DFT results

* TiCrIrAl (space group F-43m, No. 216): r²SCAN+SOC orbital moments (spins along [110], Ir) 0.011 μB
* MgNb<sub>2</sub>S<sub>4</sub> (space group Pnnm, No. 58), for T = 600 K: r2SCAN meta-GGA frequency below which heat is carried in 100 nm grains (50%) 111 cm-1, frequency below which heat is carried in 100 nm grains (90%) 173 cm-1